DFT results

r2SCAN+U run on ZnCoO₃ (space group P-1) finished: elastic shear modulus = 64.4 GPa, modulus of elasticity = 174 GPa, Poisson ratio (ν) = 0.35, crystallographic density Dx = 6.05 g/cm3, bulk modulus = 188 GPa, universal anisotropy = 1.7
r2SCAN+U run on MgV₂O₄ (space group C2/c) finished: elastic shear modulus = 73.5 GPa, modulus of elasticity = 195 GPa, Poisson ratio (ν) = 0.33, crystallographic density Dx = 4.25 g/cm3, bulk modulus = 186 GPa, universal anisotropy = 0.53; vs observed: MgV2O4 (magnesiocoulsonite, spinel, Fd-3m): density 4.31 g/cm³ (natural mineral)
DFT (r2SCAN) run on FeCu₂Al₄ (space group I4/mmm) finished: elastic shear modulus = 75 GPa, modulus of elasticity = 186 GPa
DFT (r2SCAN) run on InAlO2 (space group R-3m) finished: elastic shear modulus = 101 GPa, modulus of elasticity = 253 GPa, Poisson ratio (ν) = 0.25, crystallographic density Dx = 6.16 g/cm3, bulk modulus = 168 GPa, universal anisotropy = 1.2
DFT (r2SCAN) run on Sr₂Ir₃PdGe₄ (space group P-4m2) finished: elastic shear modulus = 27.5 GPa, modulus of elasticity = 77.0 GPa, Poisson ratio (ν) = 0.40, crystallographic density Dx = 10 g/cm3, bulk modulus = 125 GPa, universal anisotropy = 2.5
DFT (r2SCAN) run on Ti4NbZn3 (space group Pmmm) finished: elastic shear modulus = 53.2 GPa, modulus of elasticity = 139 GPa, Poisson ratio (ν) = 0.31, crystallographic density Dx = 6.27 g/cm3, bulk modulus = 120 GPa, universal anisotropy = 1.7
r2SCAN+U run on Rb2MnV2O7 (space group P42/mnm) finished: elastic shear modulus = 16.1 GPa, modulus of elasticity = 42.3 GPa, Poisson ratio (ν) = 0.31, crystallographic density Dx = 3.34 g/cm3, bulk modulus = 36.8 GPa, universal anisotropy = 0.23
DFT (r2SCAN) run on Na₂Ge₂S₅ (space group Cmcm) finished: elastic shear modulus = 7.3 GPa, modulus of elasticity = 19.5 GPa, Poisson ratio (ν) = 0.34, crystallographic density Dx = 2.65 g/cm3, bulk modulus = 20.1 GPa, universal anisotropy = 1.7; vs observed: Na2Ge2S5 (orthorhombic): density 2.71 g/cm³ (calculated from lattice parameters, X-ray)
DFT (r2SCAN) run on Pb₂Ga₄SiO₁₀ (space group Fdd2) finished: elastic shear modulus = 17 GPa, modulus of elasticity = 41 GPa
DFT (r2SCAN) run on YBi(AsO₄)₂ (space group I-4m2) finished: elastic shear modulus = 47.8 GPa, modulus of elasticity = 128 GPa, Poisson ratio (ν) = 0.34, crystallographic density Dx = 5.83 g/cm3, bulk modulus = 127 GPa, universal anisotropy = 3.1
DFT (r2SCAN) run on LaAg₄In₂ (space group I4/mmm) finished: elastic shear modulus = 29.7 GPa, modulus of elasticity = 79.4 GPa, Poisson ratio (ν) = 0.33, crystallographic density Dx = 8.88 g/cm3, bulk modulus = 80.2 GPa, universal anisotropy = 0.53
DFT (r2SCAN) run on CaSn₂O₂(PO₄)₂ (space group Fddd) finished: elastic shear modulus = 61.6 GPa, modulus of elasticity = 159 GPa, Poisson ratio (ν) = 0.29, crystallographic density Dx = 4.56 g/cm3, bulk modulus = 124 GPa, universal anisotropy = 0.27
DFT (r2SCAN) run on Sc2BiSe (space group R-3m) finished: elastic shear modulus = 44 GPa, modulus of elasticity = 111 GPa
DFT (r2SCAN) run on ScPdGe (space group P-62m) finished: elastic shear modulus = 61 GPa, modulus of elasticity = 159 GPa
r2SCAN+rVV10 run on PN4H8I (space group P4/nbm) finished: elastic shear modulus = 5.0 GPa, modulus of elasticity = 13.3 GPa, Poisson ratio (ν) = 0.33, crystallographic density Dx = 2.20 g/cm3, bulk modulus = 10.7 GPa, universal anisotropy = 3.2
r2SCAN+rVV10 run on CaSnSe2F (space group P4/nmm) finished: elastic shear modulus = 25.0 GPa, modulus of elasticity = 64.2 GPa, Poisson ratio (ν) = 0.28, crystallographic density Dx = 5.02 g/cm3, bulk modulus = 45.7 GPa, universal anisotropy = 1.6